At the r2SCAN+U level, Mg2VWO6 in #14 shows a C11 of 288 GPa, a C12 of 147 GPa, a C13 of 97.8 GPa, a C22 of 386 GPa, a C23 of 116 GPa and a C33 of 317 GPa.

At the DD-RSH-CAM level, Mg on Sc's site in ScVO2(SeO3)2 in P21/c (remark: further charges may be stable) shows a (−1/0) charge transition level above the VBM of 1.60 eV and a (−1/0) charge transition level below the CBM of 4.15 eV.

At the DFT (r2SCAN) level, CsNdO2 in #194 shows a phonon free energy Fph(50 K) of 38 meV atom⁻¹, a phonon free energy Fph(100 K) of 34 meV atom⁻¹, a phonon free energy Fph(200 K) of 17 meV atom⁻¹, a phonon free energy Fph(298 K) of -11 meV atom⁻¹, a phonon free energy Fph(600 K) of -137 meV atom⁻¹ and a phonon free energy Fph(1000 K) of -363 meV atom⁻¹.

At the r2SCAN shifted to the HSE06 gap level, AcCdSbO in #129 shows an ordinary index no at 589 nm (E ⊥ c) of 3.79 and a RI at 589 nm (along c) of 3.52.